HfVSe4 (P2/m) by vdW-DF2 -> magnetic moment 1.09 μB/formula unit
CoRh4 (R-3m) by r²SCAN -> magnetic moment 2.43 μB/formula unit
Li2Cd3GeTe4S2 (P1) by r²SCAN -> magnetic moment 0.00 μB/formula unit
LaPd5Ge3 (Cmcm) by r²SCAN -> magnetic moment 0.00 μB/formula unit
CaCu3Sn4O12 (Im-3) by PBE -> magnetic moment 3.0 μB/formula unit
NbTe2Se (P21/m) by r2SCAN+rVV10 (remark: the magnetic order is undecided) -> magnetic moment 0.18 μB/formula unit
WReB (P4/mbm) by r²SCAN -> magnetic moment 0.00 μB/formula unit
KYP2S6 (P21) by r²SCAN -> magnetic moment 0.00 μB/formula unit
Mn5PtSn2 (P4/mmm) by r²SCAN -> magnetic moment 0.00 μB/formula unit
MoSb2O8 (P21) by r²SCAN -> magnetic moment 0.00 μB/formula unit
Hf6Co5Ir (Immm) by r²SCAN -> magnetic moment 5.70 μB/formula unit
Cs3LiMo6Se8 (P-1) by r²SCAN -> magnetic moment 0.00 μB/formula unit
AgCo4MnTe5Se3 (Cm) by r²SCAN (remark: another spin order may be lower) -> magnetic moment 4.01 μB/formula unit
LiSr4B3N6 (Im-3m) by r2SCAN+rVV10 -> magnetic moment 0.00 μB/formula unit
AgInSeS (I212121) by r2SCAN+rVV10 -> magnetic moment 0.00 μB/formula unit
NbCoRuAl (F-43m) by r²SCAN -> magnetic moment 0.00 μB/formula unit
CsPbClF2 (P4mm) by PBEsol -> magnetic moment 0.00 μB/formula unit
Zn2GaO2N (P63mc) by HSE06 -> magnetic moment 0.00 μB/formula unit
Sr4BiNTe (P4/nmm) by r2SCAN+rVV10 -> magnetic moment 0.00 μB/formula unit
Ir2ZnAl (P4/mmm) by r²SCAN -> magnetic moment 0.00 μB/formula unit
FeNi (R-3m) by PW91 -> magnetic moment 3.20 μB/formula unit
KPt2B2 (Cmcm) by r²SCAN -> magnetic moment 0.00 μB/formula unit
Li4Ni3GaGe2 (R-3m) by r²SCAN -> magnetic moment 0.00 μB/formula unit
PbYPuO6 (P-31c) by r2SCAN+U -> magnetic moment 0.00 μB/formula unit
KMn2H7 (Cmmm) by LDA (remark: another spin order may be lower) -> magnetic moment 5.97 μB/formula unit
NiWO4 (P2/c) by HSE06 -> magnetic moment 0.00 μB/formula unit
LaPaO4 (P4/mmm) by r²SCAN -> magnetic moment 0.00 μB/formula unit
FeRh2Ge (I4/mmm) by LDA -> magnetic moment 3.52 μB/formula unit
Sr3Ti5O12 (Ia-3d) by r2SCAN+U (remark: the magnetic order is undecided) -> magnetic moment 0.00 μB/formula unit
LaAl3C3 (P63/mmc) by r2SCAN+D3 -> magnetic moment 0.00 μB/formula unit
SrAl12O19 (P63mc) by r²SCAN -> magnetic moment 0.00 μB/formula unit
CrRe2O8 (P-3m1) by r²SCAN (remark: the magnetic order is undecided) -> magnetic moment 2.00 μB/formula unit